MnTi4Se8 (C2/m) by DFT-HSE06 → calculated gap of one spin 0.45 eV